DFT results

[r2SCAN] ZnSnP2O7 (space group P-1): distance to the next valence band = 0.55 eV
[r2SCAN] AgCd2PaO6 (space group C2/m): distance to the next valence band = 0.16 eV
[r2SCAN+rVV10] SrLaCuSe3 (space group P21/m): distance to the next valence band = 0.12 eV
[r2SCAN+rVV10] C14H18Br2N2O2 (space group P21/c): distance to the next valence band = 0.00 eV
[r2SCAN] Na4Pa3NbN8 (space group R-3m): distance to the next valence band = 0.00 eV
[r2SCAN] YAcBi2O6 (space group R3): distance to the next valence band = 0.11 eV
[r2SCAN+rVV10] Cs3SbBr6 (space group P42/m): distance to the next valence band = 0.00 eV
[r2SCAN+rVV10] C8H10N4O2 (space group P-1): distance to the next valence band = 0.17 eV